Computed values

Crystal, Symmetry, Theory, Remark, Result
La2Cr2O3S2, I4/mmm, r²SCAN+rVV10, not the ground state, cell volume 293.3 Å³; number of formula units Z 2; volume per atom 16.29 Å³
CuSnO2, P4mm, DFT-LDA, doubtful: it relaxed to a cell whose proportions differ from the given one's by over 8%, cell volume 54.64 Å³; number of atoms in the cell 4
Ba5V3O13, P63/m, r2SCAN meta-GGA, -, cell volume (Z = 2) 752.6 Å³
YScS2, P4/mmm, PET-OMAD-S (machine-learned potential), -, cell volume 75.44 Å³; number of atoms in the cell 4; volume per atom 18.86 Å³
CrCo2Al, I4/mmm, PET-OMat-S (machine-learned potential), -, cell volume 92.85 Å³; number of atoms in the cell 8
MnCdZn2O4, P3m1, DFT (PBE), -, cell volume 110.2 Å³; number of atoms in the cell 8; volume per atom 13.77 Å³
Ti3Cu2, I4/mmm, HSE03, -, cell volume 149.0 Å³; number of atoms in the cell 10
Cu2GaBSe4, I-4, DFT (PBEsol), -, cell volume (Z = 2) 302.9 Å³
Sc3Mn2Ge3, Cmcm, DFT (PBE), -, cell volume (32 atoms) 562.9 Å³
BeZnSeTe, P3m1, MS1, -, cell volume 91.12 Å³; number of formula units Z 1
MnFeSi4, Cmce, r2SCAN meta-GGA, -, cell volume 602.4 Å³; number of formula units Z 8
CdGe5Mo2O12, P312, r²SCAN+U, -, cell volume (Z = 1) 274.0 Å³
Co2FeNi3, P4/mmm, DFT (PBEsol), -, cell volume (Z = 1) 63.04 Å³; volume per atom 10.51 Å³
La4As3S, Cmmm, r2SCAN meta-GGA, -, cell volume 459.7 Å³; number of formula units Z 2
AlB2-type MnB2, P6/mmm, BEEF-vdW, -, cell volume 23.22 Å³; number of atoms in the cell 3
Pb5(PO4)3Cl, P63/m, HSEsol, -, cell volume 622.9 Å³; number of atoms in the cell 42